monoclinic KClO3 (P21/m) / vdW-DF3-opt2 / cell volume V (Z = 2) 167.4 Å³
rhombohedral Ca2N (R-3m) / r2SCANh / volume of the unit cell (hexagonal axes, Z = 3) 216.2 Å³